DFT results

amorphous Ge35Sb31Se25S9
functional: r2SCAN+rVV10
remark: a learned potential made the glass; this method failed its lab check; its conductivities tend to be low
κAF at 600 K: 0.176 W/m-K

glassy 35.1Al2O3–47.3CaO–17.6SiO2 (mol%)
functional: r2SCAN+rVV10
remark: a learned potential made the glass; this method failed its lab check; its conductivities tend to be low
κAF at 100 K: 0.514 W/m-K
κAF at 150 K: 0.730 W/m-K
κAF at 200 K: 0.875 W/m-K
κAF at 250 K: 0.975 W/m-K
κAF at 400 K: 1.13 W/m-K
κAF at 500 K: 1.18 W/m-K